First-principles data

rhombohedral Li1 O6 Os1 Sr3 (R-3c) by r2SCAN => electron mass m* in the basal (ab) plane 4.1 m_e, m_e*[001] 3.8 m_e
trigonal Ce1 Nb2 O8 Rb3 (P-3m1) by r2SCAN+U => energy above the hull (EAH) 1 meV/atom, density ρ 4.29 g/cc